Computed values

Calculations on the 155Gd Mössbauer parameters of spinel Gd2MgSe4 with r²SCAN+rVV10 yield a δ(Gd) relative to the SmPd3 source of 0.50 mm/s, a signed quadrupole coupling constant (QCC) of Gd of 0.87 mm/s, a principal component of the electric field gradient at the gadolinium site of 1.98 ×10²¹ V/m² and an EFG asymmetry (Gd) of 0.01. Calculations on the 155Gd Mössbauer spectrum of C30H30Gd2N2O16 (space group P-1) with r²SCAN+rVV10 yield a δ(Gd) relative to the SmPd3 source of 0.57 mm/s, a signed quadrupole coupling constant (QCC) of Gd of -2.28 mm/s, a principal component of the electric field gradient at the gadolinium site of -5.18 ×10²¹ V/m² and an EFG asymmetry (Gd) of 0.95.